Task: estimate the DFT (LDA) result for a neutral vacant indium site (Va(In)) (site 2 of 6) in In3GaSe2S2 (space group P3m1, no. 156) (48-atom cell, chemical potentials of the pure elements) (remark: doubtful: it includes the strain energy of another functional's geometry).
Answer: E_form 2.31 eV

Q: What does DFT-PBEsol give for a neutral mercury antisite on the tellurium site (Hg(Te)) (site 5 of 6) in Mg3Cd2HgTe6 (space group Cm, no. 8) (36-atom cell, chemical potentials of the pure elements)?
A: The E_form is 2.12 eV.

Q: What does DFT-PBEsol give for a neutral vacant selenium site (Va(Se)) (site 2 of 2) in Y4SiSe3 (space group I4/mmm, no. 139) (32-atom cell, chemical potentials of the pure elements)?
A: The E_form is 4.22 eV.

Task: estimate the vdW-DF-cx result for a neutral Li vacancy in Na2LiTaS4 (space group P-42m) (32-atom cell, from the pure elements).
Answer: E_form 3.76 eV

Task: estimate the DFT (r2SCAN) result for a neutral vacant gold site (Va(Au)) in BaAu (space group Pnma, no. 62) (in the gold-rich limit).
Answer: E_form 1.57 eV

Task: estimate the SevenNet-l3i5 (machine-learned potential) result for a neutral vacant gold site (Va(Au)) (site 2 of 2) in AuBiO2 (space group C2/m, no. 12) (32-atom cell, chemical potentials of the pure elements).
Answer: E_form -0.50 eV

Task: estimate the DFT-PBEsol result for a neutral Hg-on-Te antisite (site 3 of 5) in Hg2Zn3Te5 (space group Cm) (30-atom cell, from the pure elements) (remark: doubtful: it relaxed to a cell whose proportions differ from the given one's by over 8%).
Answer: E_form 2.54 eV

Task: estimate the DFT (r2SCAN) result for a neutral vacant oxygen site (Va(O)) in Y5Ge2O12 (space group C2/m, no. 12) (8j site at (0.16, 0.26, 0.58), O-rich conditions).
Answer: E_form -0.32 eV

Q: What does SevenNet-0 (machine-learned potential) give for a neutral silicon antisite on the germanium site (Si(Ge)) (site 2 of 3) in Sn3SiGe4 (space group Amm2, no. 38) (32-atom cell, chemical potentials of the pure elements)?
A: The E_form is 0.13 eV.

Task: estimate the DFT (r2SCAN) result for a neutral vacant sulfur site (Va(S)) in InS (indium monosulfide) (space group Pnnm, no. 58) (in the sulfur-rich limit).
Answer: E_form 2.57 eV

Q: What does MACE-MPA-0 (machine-learned potential) give for a neutral vacant oxygen site (Va(O)) (site 1 of 3) in K2SrTa2O7 (space group I4/mmm, no. 139) (24-atom cell, chemical potentials of the pure elements)?
A: The E_form is 5.78 eV.

Task: estimate the DFT (r2SCAN) result for a neutral vacant sulfur site (Va(S)) in siegenite (Ni2CoS4) (in the sulfur-rich limit).
Answer: E_form 1.88 eV

Task: estimate the TPSS result for a neutral aluminum antisite on the titanium site (Al(Ti)) in Hf4Ti2Al3C3 (space group C2/c, no. 15) (24-atom cell, chemical potentials of the pure elements) (remark: doubtful: it includes the strain energy of another functional's geometry).
Answer: E_form 2.07 eV

Task: estimate the optB86b-vdW result for a neutral niobium antisite on the antimony site (Nb(Sb)) in GeNb2SiSb2 (space group P-4m2, no. 115) (24-atom cell, chemical potentials of the pure elements) (remark: doubtful: it includes the strain energy of another functional's geometry).
Answer: E_form 2.46 eV

Q: What does PET-OMAD-S (machine-learned potential) give for a neutral Ga-on-Cu antisite in YCu4Ga8 (space group C2/m) (26-atom cell, from the pure elements)?
A: The E_form is 1.07 eV.

Task: estimate the r2SCAN+SOC result for the neutral aluminum self-interstitial (Al(i)) in CaPtAuAl2 (space group P4/nmm, no. 129) (30-atom cell, chemical potentials of the pure elements) (remark: doubtful: it includes the strain energy of another functional's geometry).
Answer: E_form 1.05 eV

Task: estimate the DFT (r2SCAN) result for a neutral Nb-on-Zn antisite in Nb2Rh9Zn (space group P4/mmm) (48-atom cell, from the pure elements).
Answer: E_form -1.63 eV

Task: estimate the hybrid DFT (HSE06) result for a neutral Pt vacancy (next to 4 Mo and 8 Pt) in MgMoPt6 (space group P4/mmm) (32-atom cell, from the pure elements) (remark: doubtful: it includes the strain energy of another functional's geometry).
Answer: E_form 1.87 eV

Task: estimate the rVV10 result for a neutral vacant selenium site (Va(Se)) (site 3 of 4) in InBi4Se7 (space group P-3m1, no. 164) (36-atom cell, chemical potentials of the pure elements).
Answer: E_form 1.69 eV

Task: estimate the DFT (r2SCAN) result for a neutral scandium antisite on the indium site (Sc(In)) in Sc2In2GaN5 (space group R-3m, no. 166) (30-atom cell, chemical potentials of the pure elements).
Answer: E_form -4.42 eV

Q: What does DFT (r2SCAN) give for a neutral N vacancy in Ca3AuN (space group Pm-3m) (N-rich)?
A: The E_form is 2.37 eV.

Task: estimate the r2SCAN+D3(BJ) result for a neutral vacant indium site (Va(In)) (site 2 of 4) in In6P2As3Sb (space group Pmm2, no. 25) (24-atom cell, chemical potentials of the pure elements) (remark: doubtful).
Answer: E_form 4.20 eV

Task: estimate the hybrid DFT (HSE06) result for neutral lithium in an interstitial position (Li(i)) in RbGeSbBr6 (space group P312, no. 149) (27-atom cell, chemical potentials of the pure elements) (remark: doubtful: the cell's symmetry or starting geometry may have kept it from a lower structure).
Answer: E_form -0.80 eV

Q: What does DFT-PBEsol give for a neutral vacant silicon site (Va(Si)) (5-fold site) in Pt2GeSi2 (space group P-1, no. 2) (30-atom cell, chemical potentials of the pure elements)?
A: The E_form is 2.05 eV.